Simulation summary

formula	space group	theory	result
tetragonal Mn$_4$Co$_3$Pd	No. 123	PET-OMat-S (machine-learned potential)	cell volume V (Z = 1) 100.1 Å³
Au5Ag4Al	P4/mmm	DFT (PBEsol)	unit cell volume (10 atoms) 165.9 Å³
hexagonal LaPdTl	No. 189	DFT (r2SCAN)	unit cell volume 221.7 Å³; number of atoms in the cell 9
monoclinic Li$_2$ZnSnSe$_4$	No. 7	vdW-DF2	cell volume V (16 atoms) 433.0 Å³
trigonal CaRu$_2$O$_6$	No. 162	SevenNet-l3i5 (machine-learned potential)	volume of the conventional unit cell 117.3 Å³; number of atoms in the cell 9
TaMoSi3C5	R3m	DFT (r2SCAN)	unit cell volume (hexagonal axes) 349.0 Å³; number of formula units Z 3; volume per atom 11.63 Å³
cubic Li$_3$Hg	No. 221	MACE-MPA-0 (machine-learned potential)	unit-cell volume (4 atoms) 70.75 Å³
In2SiO5	P-1	r²SCAN+rVV10	unit cell volume 388.5 Å³; number of atoms in the cell 32; volume per atom 12.14 Å³
YSc2InN4	P4/mmm	DFT (PBEsol)	unit cell volume (Z = 1) 99.33 Å³; volume per atom 12.42 Å³
monoclinic ordered Mg$_{0.5}$Hg$_{0.5}$Se	No. 8	PET-OMAD-S (machine-learned potential)	unit cell volume 219.5 Å³; number of atoms in the cell 8; volume per atom 27.44 Å³
monoclinic Co$_4$IrPd$_4$	No. 12	DFT (r2SCAN)	unit cell volume 240.1 Å³; number of formula units Z 2
K3NbO(AsO4)2	Pnma	r²SCANh	unit cell volume (Z = 4) 958.2 Å³
rhombohedral Pb$_2$SSe	No. 166	MACE-MPA-0 (machine-learned potential)	cell volume V (hexagonal axes) 344.6 Å³; number of formula units Z 3
orthorhombic NbMoGe$_2$Si$_2$	No. 38	AM05	unit-cell volume 175.1 Å³; number of formula units Z 2
triclinic CsBiAsF$_7$	No. 1	PBE0	volume of the conventional unit cell 205.8 Å³; number of atoms in the cell 10
orthorhombic CoAl$_2$	No. 70	MACE-MPA-0 (machine-learned potential)	unit cell volume 658.3 Å³; number of atoms in the cell 48
rhombohedral OsTlCl$_6$	No. 166	r²SCAN+rVV10	unit cell volume (hexagonal axes) 618.0 Å³; number of atoms in the cell 24
TiVMnCo	P4mm	DFT (PBEsol)	cell volume (Z = 1) 48.05 Å³
cubic TiF$_3$Cl	No. 221	PET-OMat-S (machine-learned potential)	cell volume V 64.18 Å³; number of formula units Z 1
monoclinic Cd$_2$HgSe$_2$S	No. 8	Stillinger-Weber (force field)	conventional cell volume (24 atoms) 644.0 Å³; volume per atom 26.83 Å³
monoclinic Ta$_2$Pd$_3$Au$_4$	No. 12	DFT (PBEsol)	conventional cell volume 287.9 Å³; number of atoms in the cell 18
orthorhombic Th$_4$N$_2$As$_2$SO	No. 21	DFT (r2SCAN)	cell volume (20 atoms) 427.2 Å³; volume per atom 21.36 Å³
cubic ordered Hf$_{0.5}$Zr$_{0.5}$Pd$_2$	No. 216	MACE-MPA-0 (machine-learned potential)	cell volume V 418.5 Å³; number of atoms in the cell 24
hexagonal NaCuF$_2$	No. 194	DFT (r2SCAN)	volume of the conventional unit cell (8 atoms) 91.31 Å³